Calculated properties

rVV10 gives monoclinic Pt3TeS5 in Cm, #8 (+3% uniaxial strain along [010], other dimensions held) a lowest optical phonon at the zone centre (negative if imaginary) of 56.05 cm⁻¹. r2SCAN+SOC predicts that hexagonal Sc2Co3Ru in P63/mmc, #194 has a spin magnetisation of 0.56 T. r2SCAN predicts that orthorhombic Cd3CaO4 in Cmmm, #65 has a lattice constant a of 6.675 Å, a lattice constant b of 9.470 Å, a lattice constant c of 3.371 Å, a density of 6.878 g/cm³ and a mean distance to the nearest neighbour of 2.364 Å. r2SCAN gives the (01-12) face of rhombohedral SmAu3Al7 in R-3c, #167 (outermost layer half a layer of Al, subsurface Al and AuAl) a work function of 4.3 eV. r2SCAN+rVV10 predicts that monoclinic Sr3OTe2 in C2/c, #15 has a nearest neighbours (Sr–O) of 2.35 Å and a nearest neighbours (Sr–Te) of 3.31 Å. HSE06 predicts that orthorhombic AgNiF4 in Cmmm, #65 has a theoretical least direct gap of 1.38 eV. r2SCAN+rVV10 gives the V(Co)⁰ defect in inverse Heusler Fe2CoSi in F-43m, #216 (32-atom cell) a density of states within about 0.4 eV of the Fermi level of 0.577 states/eV per atom, a spin polarisation near the Fermi level of -15.10 %, a net spin moment of the cell of 40.69 μB and a largest spin moment on one atom of 2.799 μB. r2SCAN predicts that tetragonal Ba2Ga3Al4Si in P-4m2, #115 has an electrons per atom (filled shells, Ba 5p) of 5.9, a band centre from the Fermi level (filled shells, Ba 5p) of -13.72 eV, an electrons per atom (filled shells, Ga 4s) of 1.1, a band centre from the Fermi level (filled shells, Ga 4s) of -6.59 eV, an electrons per atom (filled shells, Ga 4p) of 2.6 and a band centre from the Fermi level (filled shells, Ga 4p) of -2.87 eV. r2SCAN+SOC gives electrons as charge carriers in monoclinic terbium oxyhydroxide (TbO(OH)) in P21/m, #11 a Seebeck coefficient at 900 K (doping 1e+18 per cm³) of -548 μV/K, a Seebeck coefficient at 900 K (doping 1e+19 per cm³) of -352 μV/K, a Seebeck coefficient at 900 K (doping 1e+20 per cm³) of -174 μV/K and a Seebeck coefficient at 900 K (doping 1e+21 per cm³) of -101 μV/K. r2SCAN+rVV10 predicts that Sc3ZrSb4 in Cmmm has a shear modulus of 45.4 GPa, a Young's modulus of 114 GPa, a Poisson ratio of 0.26, a density of 5.94 g/cm³, a hydrostatic bulk modulus of 79.3 GPa and a universal anisotropy index of 1.3. PBEsol+SOC gives Bi3Se4 in R-3m a resistivity at 300 K (a) of 76 μΩ cm and a resistivity at 300 K (c) of 140 μΩ cm. r2SCAN+rVV10 gives Tl2PmDyS4 in P2/m (remark: 4f levels left out) an energy above hull of 3 meV/atom, a density of 6.63 g/cm³ and a formation energy with spin-orbit coupling of -1.678 eV/atom. HSE06 gives monoclinic BaSr2I6 in C2/m, #12 a theoretical band gap of 4.4 eV. Experiment gives ZnWO4 (P2/c) a density of 7.872 g/cm³ (wolframite, 298 K, X-ray diffraction). r2SCAN+rVV10 gives monoclinic zinc tungstate a density of 7.98 g/cm³, an energy above competing phases of -75 meV/atom and a cohesive energy of 5.74 eV/atom. r2SCAN gives cubic CuNiSc4S8 in F-43m, #216 a bulk modulus of 81 GPa. r2SCAN+rVV10 predicts that ZnO(10-10)/GdScO3(110) has a work of separation of 1.52 J/m², a shortest distance across of 1.98 Å and an interface dipole of 0.66 eV. DD-RSH-CAM gives Si on As's site in As2O5 in P41212 (site 4a at 0.72 0.72 0) (remark: further charges may be stable) a transition level above valence band (0/-1) of 2.28 eV and a transition level below conduction band (0/-1) of 3.56 eV. r2SCAN predicts that hexagonal YPd3Al2 in P63/mmc, #194 has a bulk modulus of 126 GPa. r2SCAN with HSE06 band edges predicts that the Mg(i) defect in high-pressure clinoenstatite (magnesium metasilicate) (in the growth that favours it most) (remark: further charges may be stable) has a formation energy with Fermi level in mid gap of 3.22 eV. HSE06 gives rhombohedral CsLaZn2Cl8 in R-3, #148 a theoretical least direct gap of 5.35 eV and a theoretical band gap with spin-orbit coupling of 5.17 eV. r2SCAN gives Li2BaNd2Sc2Te6 in R-3m a width of the hyperbolic range of photon energy of 0.54 eV, a chroma C* of 23, a lightness L* of 43, a redness a* of 21, a yellowness b* of -10 and a least plasma energy over polarisations of 0.77 eV. r2SCAN gives tetragonal Mn4RuGa5 in P4/mmm, #123 a largest atomic moment of 3.53 μB, a magnetisation of 0.00 T, a size of the spin polarisation at Fermi level of 0.00 % and a lead of parallel spins over the best other order of -97 meV per magnetic atom. r2SCAN+rVV10 predicts that a random solid solution of BaAgP0.733Sb0.267 in P63/mmc, #194 has a mixing energy of 16.5 meV/atom, an interaction parameter of 0.253 eV per shared site, a density of 6.12 g/cm³ and a volume above Vegard's law of 0.3 %. r2SCAN predicts that monoclinic Zr2Ir2Ga in C2/c, #15 has a unscreened plasma energy of free electrons of 3.26 eV, a least unscreened plasma energy over polarisations of 2.45 eV, a lowest plasmon of 15.50 eV, a sunlight absorbed by an opaque piece of 43 %, a daylight through a 10 nm film of 23 % and a width of hyperbolic range of 0.00 eV.